When Zr2Te2Se (P-3m1) is calculated with r²SCAN+rVV10, the elastic stiffness constant C11 is 98.4 GPa, the elastic stiffness constant C12 is 28.5 GPa, the elastic stiffness constant C13 is 17.8 GPa, the elastic stiffness constant C33 is 54.3 GPa, the elastic stiffness constant C44 is 13.1 GPa and the elastic stiffness constant C14 is -2.1 GPa.

We ran r2SCAN meta-GGA on Ti₃Ta (Pmm2, No. 25) and found that its V_zz at the Ta nucleus is 9.40 ×10²¹ V/m², its η of the EFG at Ta is 0.26, its magnitude of C_Q(Ta) is 721 MHz and its highest-frequency Ta NQR line is 153 MHz.

We ran r2SCAN meta-GGA on SrBi₂OsO₈ (Cmmm, No. 65) and found that its m_e* is 0.41 m0.

When Cd₂Hg₂ZnSe₅ (R3m, No. 160) (ε_biax = +2.4% in the (10-10) plane) is calculated with r2SCAN meta-GGA, the softest optical mode frequency at q = 0 (negative if unstable) is 18.93 cm^-1.

When SmPdPb (P-62m, No. 189) is calculated with r2SCAN meta-GGA, the shortest Pd–Pb distance is 2.86 angstrom and the shortest Sm–Pd distance is 3.10 angstrom.

We ran PBEsol+DMFT on VSb3Se8 (R-3m) and found that its largest screened d-shell local moment in the paramagnetic phase is 1.716 Bohr magnetons and its maximum equal-time d-shell moment is 2.348 Bohr magnetons.

When Ba8IrPdPt2 (Cmmm) is calculated with r2SCAN meta-GGA, the elastic stiffness constant C11 is 42.4 GPa, the elastic stiffness constant C12 is 11.5 GPa, the elastic stiffness constant C13 is 19.1 GPa, the elastic stiffness constant C22 is 43.4 GPa, the elastic stiffness constant C23 is 18.1 GPa and the elastic stiffness constant C33 is 41.1 GPa.

We ran r²SCAN+U+rVV10 on Rb3CuHg2Cl9 (C2/m) and found that its electron occupation of the 3p subshell per chlorine atom is 5.6 and its band center ε_3p − E_VBM of occupied Cl states is -2.03 eV.